Crystal; Space group; Method; Threshold energy for direct absorption of 1 per micrometer [eV]; Calculated E_onset − Eg [eV]; Threshold energy for direct absorption of 10 per micrometer [eV]; Direct absorption coefficient at 589 nm [per μm]; Ideal solar cell efficiency η (thickness L = 0.5 μm, direct absorption) [%]
C15H15BrO3; P21; r2SCAN+rVV10 shifted to the HSE06 gap; 4.23; 0.02; 4.72; 0.00; 0.0